First-principles data

## sodium manganese chloride Na₂Mn₃Cl₈ in R3̄m, #166
HSE06 results
magnetic moment: 5.00 μB/formula unit

## lithium barium silicide Li₂BaSi in Pmmn, #59
HSE06 results
magnetic moment: 0.00 μB/formula unit

## Mn-Ga-Al compound Mn₆Ga₅Al in Cmmm, #65
PBEsol results
remark: other calculations of this phase find no net moment
total magnetic moment: 14.25 μB per formula unit

## KCrPO₄ in Pmn2₁, #31
r2SCAN results
remark: the magnetic order is undecided
magnetic moment: 4.00 μB/formula unit

## sodium gallium hydride Na₂GaH₅ in I4₁/amd, #141
r2SCAN+rVV10 results
net magnetic moment: 0.00 μB/formula unit

## Co-Pt-Al compound Co₃PtAl₄ in Im3̄m, #229
PBEsol results
remark: another spin order may be lower
total spin moment: 1.25 μB per formula unit

## Ta2TiVO8 in Cmmm
LDA+U results
remark: another spin order may be lower
total magnetic moment: 2.87 μB/formula unit

## Rb3ZrF7 in P4/mbm
r2SCAN results
total spin moment: 0.00 μB/formula unit

## Ba-Eu-Y compound BaEu₄Y₄ in I4/mmm, #139
PBEsol results
remark: another spin order may be lower
magnetic moment per formula unit: 30.02 μB

## cobalt nickel hydride Co₃NiH₄ in Pm3̄m, #221
r2SCAN results
remark: another spin order may be lower
total spin moment: 4.53 μB per formula unit

## sodium niobium selenide Na₂NbSe₃ in P1̄, #2
r2SCAN+rVV10 results
net magnetic moment: 1.00 μB per formula unit

## HoBi₂O₄Cl in P4/mmm, #123
r2SCAN results
remark: other calculations of this phase find no net moment
net moment: 4.0 μB/formula unit

## manganese uranium oxide MnUO₄ in Imma, #74
r2SCAN+U+rVV10 results
total magnetic moment per formula unit: 5.00 μB

## La-Th-Ru compound LaTh₂Ru₃ in Pmmn, #59
r2SCAN results
total spin moment: 0.00 μB per formula unit

## Cu-Co compound Cu₈Co in I4/mmm, #139
vdW-DF-cx results
remark: other calculations of this phase find no net moment
magnetic moment per formula unit: 1.14 μB

## Ce-Ni-Al compound CeNi₂Al₃ in P6/mmm, #191
r2SCAN results
remark: in its own antiferromagnetic order
magnetic moment: 0.00 μB per formula unit